First-principles data

orthorhombic SnTiS3 [No. 62]
functional: r2SCAN+rVV10
vibrational Helmholtz energy A_vib at 50 K: 36 meV per atom
vibrational Helmholtz energy A_vib at 100 K: 32 meV per atom
vibrational Helmholtz energy A_vib at 200 K: 14 meV per atom
vibrational Helmholtz energy A_vib at 298 K: -14 meV per atom
vibrational Helmholtz energy A_vib at 600 K: -142 meV per atom
vibrational Helmholtz energy A_vib at 1000 K: -371 meV per atom

orthorhombic MoTaSi [No. 63]
functional: HSE06
calculated electronic band gap: 0.0 eV

orthorhombic InZn3Hf4 [No. 47]
functional: r2SCAN
D(EF): 0.65 per eV per atom

monoclinic TaBiBa2O6, substitutional Pb on the Bi site (Pb_Bi), defect formation energy minimized over growth conditions
functional: r2SCAN with HSE06 band edges
remark: The perfect crystal gains by a distortion that a defect or a carrier set off in another calculation, so it is probably unstable at 0 K, and these numbers are for the undistorted form
formation energy (EF = Eg/2): -0.41 eV

Ca(PF6)F [P-1], electrons
functional: HSE06 + spin-orbit coupling
900 K Seebeck coefficient when doped to 1e+18 carriers per cubic centimeter: -577 μV/K
900 K Seebeck coefficient when doped to 1e+19 carriers per cubic centimeter: -380 μV/K
900 K Seebeck coefficient when doped to 1e+20 carriers per cubic centimeter: -191 μV/K

rhombohedral CsHf2P3O12 [No. 167]
functional: r2SCAN
calculated minimum direct band gap: 5.89 eV
calculated electronic band gap Eg with SOC included: 5.85 eV

transjordanite (Ni2P)
functional: PBE+U
a-axis length: 5.938 Å
lattice parameter c: 3.572 Å
experiment: a = 5.85, c = 3.37 Å (Fe2P type)

cubic YLa3O6 [No. 206], substitutional Mg on the La site (Mg_La)
functional: r2SCAN with HSE06 band edges
ε(2+/1+) − Ev: 0.86 eV
Ec − ε(2+/1+): 3.66 eV
ε(1+/0) − Ev: 0.99 eV
Ec − ε(1+/0): 3.53 eV
ε(0/1-) − Ev: 1.09 eV
Ec − ε(0/1-): 3.44 eV